1. 9R sodium (space group No. 166): DFT (r2SCAN) bare Drude plasma energy 6.10 eV, position of the lowest plasmon resonance 5.97 eV, localised surface plasmon Q factor (−ε1/ε2) for 633 nm light 14, αs (opaque sample) 4 %, daylight transmittance of a 10 nm film 81 %, hyperbolic window width 0.00 eV [observed: Na (Im-3m): plasma energy = 5.91 eV (from optical plasma edge, core polarisation neglected)]
2. N13 V12 (space group No. 187): DFT (r2SCAN) net spin moment 0.00 μB per atom
3. EuGeN2 (space group I-42d): DFT (r2SCAN) Eu local moment 6.73 μ_B, N local moment -0.04 μ_B
4. ordered Sc2In0.5Al0.5 (space group No. 187): DFT (r2SCAN) ρλ product along [001] 9.031 10⁻¹⁶ Ω m²